Calculated properties

formula  symmetry  method  shear modulus [GPa]  Young's modulus [GPa]  Poisson ratio  density [g/cm³]  hydrostatic bulk modulus [GPa]  universal anisotropy index
hexagonal CaZr3N4  P63/mmc, hexagonal  r2SCAN meta-GGA  142  349  0.23  6.08  211  0.04